Computed values

With r2SCAN meta-GGA, we obtain for a tetragonal Fe4MoSnTi2(113) slab (space group P4/mmm) an E_vac − E_F of 4.2 eV.
Calculations on orthorhombic Ca3GaP3 (space group Cmce) with r2SCAN meta-GGA yield a formation energy relative to the convex hull of 16 meV atom⁻¹, an E_coh per atom of 3.93 eV atom⁻¹ and a density ρ of 2.88 g/cm³.
Calculations on tetragonal GaGeO6Ru (space group P42nm) with r2SCAN meta-GGA yield a bulk modulus of 235 GPa.
Calculations on orthorhombic CPtTi3 (space group Imma) with r2SCAN meta-GGA yield an interband part of Im ε(ω) at a photon energy of 0.5 eV of 38, an interband part of Im ε(ω) at a photon energy of 0.75 eV of 34, an interband part of Im ε(ω) at a photon energy of 1 eV of 32, an interband part of Im ε(ω) at a photon energy of 1.25 eV of 31, an interband part of Im ε(ω) at a photon energy of 1.5 eV of 23 and an interband part of Im ε(ω) at a photon energy of 2 eV of 17.
With r2SCAN meta-GGA, we obtain for CGaMo2 MAX phase (at T = 600 K) (remark: metallic, and in good metals electrons carry most of the heat; by r2SCAN, their part is 23 W/(m K) at 300 K; the lattice part leaves out scattering by electrons, so may be too high) a κ_ph of 4.3 W/(m K), a κ_L (isotopically pure) of 4.5 W/(m K), a κ_L at 100 nm grain size of 3.7 W/(m K), a thermal diffusivity due to phonons of 1.4 mm²/s, an isochoric heat capacity per unit volume of 2.98 MJ/(m³ K) and a heat-capacity-weighted mean anharmonic linewidth relative to frequency (%) of 2.2.
With r2SCAN+rVV10 shifted to the HSE06 gap, we obtain for trigonal Ba3Sb2 (space group P-3m1) a computed absorption onset relative to the band gap of 0.51 eV, a direct absorption onset at α = 10 μm⁻¹ of 1.61 eV, a 589 nm absorption coefficient due to k-conserving transitions of 14 per μm and a theoretical maximum power conversion efficiency of a 0.5 μm thick solar cell from direct absorption of 13.7 %.
With r2SCAN meta-GGA, we obtain for monoclinic BaIn2Sn8 (space group C2/m) an absorption cross section per unit volume of a small sphere in water from 400 to 700 nm of 9.3 μm²/μm³ and an absorption cross section per unit volume of a small sphere in water from 700 to 1350 nm of 2.5 μm²/μm³.
With r2SCAN+SOC, we obtain for conduction electrons in tetragonal CaS3Sn2 (space group I4/mmm) (remark: The undoped crystal's own electrons and holes change the coefficient by 10 μV/K or more up to 10¹⁹ per cm³ at 600 K and up to 10¹⁹ at 900 K, and the second set's often at heavier doping and lower temperature too. Those values, of which some even have their sign reversed, hang on the gap, and on giving electrons and holes the same relaxation time. r2SCAN usually makes a gap too narrow. HSE06 gives these bands a gap of 0.47 eV) a S at carrier concentration 1e+18 cm⁻³ and T = 900 K of 52 uV/K, a S at carrier concentration 1e+19 cm⁻³ and T = 900 K of -85 uV/K, a S at carrier concentration 1e+20 cm⁻³ and T = 900 K of -190 uV/K and a S at carrier concentration 1e+21 cm⁻³ and T = 900 K of -82 uV/K.
Calculations on a F_O center in cristobalite-type AsBO4 with r2SCAN with HSE06 band edges (remark: further charges may be stable) yield a (−/+) defect level above the top of the valence band of 3.94 eV and a (−/+) defect level below the bottom of the conduction band of 2.92 eV.
With HSE06 hybrid DFT, we obtain for a C_i center in Zr2Al2O7 glass (remark: this method missed its lab check; a learned potential made the glass) a std. dev. over sites, vertical level vs. VBM, +3 → +4 of 0.54 eV, a std. dev. over sites, vertical level vs. VBM, +1 → +2 of 0.50 eV, a std. dev. over sites, vertical level vs. VBM, +1 → 0 of 0.34 eV, a std. dev. over sites, vertical level vs. VBM, 0 → +1 of 0.33 eV, a std. dev. over sites, vertical level vs. VBM, -1 → 0 of 0.47 eV and a std. dev. over sites, vertical level vs. VBM, -1 → -2 of 0.47 eV.
With PBEsol+SOC, we obtain for cubic BaGePt (space group P213) a relative increase in electrical resistivity with temperature at 300 K of 0.35 % per K, an electrical resistivity at 77 K of 8.8 μΩ cm, a resistivity of a 8 nm nanowire along the most favorable of the three axes at 300 K of 92 μΩ cm, an electronic mean free path λ at T = 300 K weighted by contribution to the current of 11 nm, a τ_Drude (300 K) of 22 fs and an electronic part of the thermal conductivity at 300 K derived from the electrical resistivity via the W–F law of 16 W/(m K).
With r2SCAN meta-GGA, we obtain for Au6ZnGa (space group Cmmm) (+2.25% shear strain between [010] and [100]) a DOS near E_F (about ±0.2 eV) of 0.274 states/eV per atom, an E_strained − E_unstrained of 0.901 meV atom⁻¹ and a tangential stress of 0.751 GPa.
With r2SCAN+rVV10, we obtain for a randomly substituted solid solution of (Bi0.7335Sb0.2665)2Te3 (space group R-3m) an enthalpy of mixing of 1.1 meV atom⁻¹, a symmetric Margules parameter W of 0.014 eV per shared site, a density ρ of 7.27 g/cm³ and a relative volume deviation from Vegard's law of 0.0 %.
With r2SCAN meta-GGA, we obtain for monoclinic MnSc2Se4 (space group C2/m) a centroid of the Mn-projected phonon DOS of 128 1/cm, a centroid of the Sc-projected phonon DOS of 202 1/cm and a centroid of the Se-projected phonon DOS of 141 1/cm.
With r2SCAN meta-GGA, we obtain for Rh4SnSi3 (space group Pm) an average QTAIM charge of Rh of -0.75 e, an average QTAIM charge of Sn of 0.69 e and an average QTAIM charge of Si of 0.78 e.
With MACE-MPA-0 (machine-learned potential), we obtain for V5Pt (space group Cmmm) an isotropic shear modulus μ (Hill approximation) of 68.71 GPa, an E_Hill of 186.3 GPa, a Voigt-Reuss-Hill Poisson ratio ν_VRH of 0.356, a longitudinal wave speed c_L in a polycrystal of 5.796 km/s, a S-wave velocity of the polycrystalline material of 2.744 km/s and a Debye characteristic temperature from elastic data of 384.7 K.